Calculated properties

LiSnAsF6 in P3, #143 by r2SCAN+rVV10 shifted to the HSE06 gap -> long-wavelength refractive index 1.63, high-frequency dielectric constant 2.66, RI at 589 nm 1.66, static electronic birefringence 0.062, birefringence Δn at 589 nm 0.071, ν_d 34
Rb3U3NpS8 in R-3m by r2SCAN+rVV10 -> ⟨q_Bader⟩(Rb) 0.81 e, ⟨q_Bader⟩(U) 1.99 e, ⟨q_Bader⟩(Np) 1.88 e, ⟨q_Bader⟩(S) -1.28 e
Zr3TaTc4C4 (100) surface in Pma2, #28 by PBEsol -> workfunction 4.2 eV
β-(AlxGa1−x)2O3 (x = 0.75)/β-(AlxGa1−x)2O3 (x = 0.625) interface on β-Al1.25Ga0.75O3(010) by a dielectric-dependent hybrid with spin–orbit coupling -> conduction band discontinuity ΔE_c (positive if higher in β-Al1.25Ga0.75O3) -0.188 eV, calculated band gap of β-Al1.5Ga0.5O3 7.003 eV, calculated band gap of β-Al1.25Ga0.75O3 6.737 eV
wurtzite GaN in P63mc, B on Ga's site next to Mn on Ga's site by HSE06 -> magnetic moment (q = +2) 2 μB, magnetic moment (q = +1) 3 μB, magnetic moment (q = 0) 4 μB, magnetic moment (q = -1) 5 μB
K2Na2IO6 in C2/m, #12 by r2SCAN -> atomic volume 16 Å^3/atom
Hg3ZnS4 in P-43m by r2SCAN with spin–orbit coupling (remark: The undoped crystal's own electrons and holes change the coefficient by 10 μV/K or more up to 10¹⁹ per cm³ at 600 K and up to 10¹⁹ at 900 K, and the second set's often at heavier doping and lower temperature too. Those values, of which some even have their sign reversed, hang on the gap, and on giving electrons and holes the same relaxation time. r2SCAN usually makes a gap too narrow. HSE06 gives these bands a gap of 1.04 eV) -> intrinsic conductivity per unit relaxation time (σ/τ) at T = 300 K 0.00081 ×10¹⁸ per Ω m s, intrinsic conductivity per unit relaxation time (σ/τ) at T = 600 K 0.11 ×10¹⁸ per Ω m s, intrinsic conductivity per unit relaxation time (σ/τ) at T = 900 K 0.65 ×10¹⁸ per Ω m s
LuB2C2 in P4/mbm, #127 by r2SCAN -> volume-normalised absorption cross-section of a small spherical particle in water over 400–700 nm 25 μm²/μm³, volume-normalised absorption cross-section of a small spherical particle in water over 700–1350 nm 14 μm²/μm³
O66.67Zr16.67Si16.67 glass, nitrogen interstitial, mean across sites by HSE06 (remark: this method missed its lab check; a learned potential made the glass) -> E_t − E_V, vertical transition +1 → 0 4.14 eV, vertical defect level below E_c, charge state +1 to 0 1.43 eV, E_t − E_V, vertical transition 0 → +1 0.82 eV, vertical defect level below E_c, charge state 0 to +1 4.75 eV, E_t − E_V, vertical transition 0 → -1 5.22 eV, vertical defect level below E_c, charge state 0 to -1 0.34 eV
AgRh2Te4 in Fd-3m, #227 by r2SCAN+rVV10 (remark: metallic, and in good metals electrons carry most of the heat) -> ratio of bulk modulus to shear modulus 4.48, v_l 3.67 km s⁻¹, sound velocity v_T (shear mode) 1.52 km s⁻¹, average sound velocity 1.72 km s⁻¹, Θ_D 175 K, lower limit of lattice thermal conductivity 0.43 W m⁻¹ K⁻¹
titanium digermanide in I4/mmm, #139 by HSE06 -> density of electronic states g(E) within roughly 0.2 eV on either side of the Fermi level 0.701 states/eV per atom, ⟨v_F⟩ 5.470 10⁵ m/s
PrIrP in I41md by r2SCAN -> atomic volume 20 Å^3/atom
Nb8Pt in Fmmm, #69 by GFN1-xTB (tight binding) -> softest optical mode frequency at q = 0 (negative if unstable) 41.16 cm⁻¹
ZnFeTi(PO4)3 in R3c by r2SCAN+U and HSE06 -> static ε_r 12
LiTlHPO3 in C2, #5 by r2SCAN+rVV10 -> average Li vibrational frequency ω_av 445 cm⁻¹, average Tl vibrational frequency ω_av 51 cm⁻¹, average H vibrational frequency ω_av 1398 cm⁻¹, average P vibrational frequency ω_av 570 cm⁻¹, average O vibrational frequency ω_av 459 cm⁻¹
C3H7NO2Se in P212121, #19, same cell size and shape as C3H7NO2S by HSE06+D3(BJ) -> conduction-band effective mass 1.93 m0
BaIrAl2 in R3m, #160 by r2SCAN -> N(E_F) including spin-orbit coupling 0.44 per eV per atom
ordered In4.5Ga0.5Bi in P4/mmm, #123 by r2SCAN -> elastic constant C11 43.5 GPa, elastic constant C12 41.8 GPa, elastic constant C13 37.8 GPa, elastic constant C33 49.8 GPa, elastic constant C44 8.1 GPa, elastic constant C66 7.0 GPa
ZnHfN in Pc, #7 by r2SCAN -> ΔH_f -1.2 eV/atom
Na2CdCl4 in Cmmm, #65 by r2SCAN+D3(BJ) (remark: without LO-TO splitting) -> highest optical phonon frequency at Γ 228 cm⁻¹
ZrCoGe in Pnma, +1% uniaxial strain along [010] by HSE06 -> density of electronic states g(E) within roughly 0.4 eV on either side of the Fermi level 0.460 states/eV per atom, E_strained − E_unstrained 0.958 meV atom⁻¹, σ_uniaxial (tensile > 0) 2.139 GPa
Ir2FeAl in Fm-3m by r2SCAN -> real part of the dielectric function at 633 nm 18, imaginary dielectric function ε_2(633 nm) 22
YPdP in F-43m, #216 by r2SCAN (remark: without LO-TO splitting) -> highest optical phonon frequency at Γ 218 cm⁻¹
W5Si3(110) contact on CsAu(110) by r2SCAN+rVV10 with HSE06 band edges (remark: this method failed a lab check: a barrier's change between two metals on one substrate) -> electron Schottky barrier -0.04 eV, hole Schottky barrier 1.11 eV
BaGdCuSe3 in Cmcm, #63 by r2SCAN+rVV10 and PBEsol -> frequency of the most intense IR-active phonon 135 cm⁻¹, absolute infrared intensity of the most intense band 381 km/mol, total infrared absorption intensity 1140 km/mol, frequency of the highest polar LO mode 212 cm⁻¹
BT2 in Pnma, #62, titanium-site iron, Wyck. 4c, x/a = 0.27, y/b = 0.25, z/c = 0.9 by HSE06 -> (+1/0) thermodynamic transition level above the valence band edge 0.91 eV, (+1/0) thermodynamic transition level below the conduction band edge 3.63 eV, (0/-1) thermodynamic transition level above the valence band edge 1.67 eV, (0/-1) thermodynamic transition level below the conduction band edge 2.86 eV, (-1/-2) thermodynamic transition level above the valence band edge 4.20 eV, (-1/-2) thermodynamic transition level below the conduction band edge 0.33 eV
K2Zr(AsO4)2 in P-3, #147 by r2SCAN -> electron occupation of the 3p subshell per potassium atom 6.0, DOS-weighted average of E − E_VBM over occupied K 3p states -11.02 eV, electron occupation of the 4d subshell per zirconium atom 1.7, DOS-weighted average of E − E_VBM over occupied Zr 4d states -3.12 eV, electron occupation of the 4s subshell per arsenic atom 0.5, DOS-weighted average of E − E_VBM over occupied As 4s states -7.74 eV
SrAu4Al2 in I4/mmm, #139 by r2SCAN -> shear modulus of elasticity 28.4 GPa, Young's modulus 78.2 GPa, Poisson ratio 0.38, theoretical density 11.6 g/cc, bulk modulus (K) 106 GPa, universal anisotropy factor A_U 1.3
CdBeSe2 in Pmc21, #26, calculated at 300 K by r2SCAN -> frequency at 50% cumulative lattice thermal conductivity 35 cm⁻¹, frequency at 90% cumulative lattice thermal conductivity 108 cm⁻¹
ZrNi2Ga4 in Pnma, #62 by r2SCAN -> electron occupation of the 4p subshell per gallium atom 2.2, centre of gravity of the occupied Ga 4p states with respect to the Fermi energy -3.84 eV
thoreaulite (SnTa2O6), oxygen-site fluorine, 8f lattice site located at 0.07, 0.08, 0.59 by r2SCAN with HSE06 band edges (remark: further charges may be stable) -> (+1/0) thermodynamic transition level above the valence band edge 2.60 eV, (+1/0) thermodynamic transition level below the conduction band edge 0.43 eV
Sr2CoReO6 in P21/c, #14 by r2SCAN+U -> magnitude of m_s(Co) with SOC 2.58 μB, magnitude of m_s(Re) with SOC 0.37 μB, total m_s (with SOC) 2.06 μB per formula unit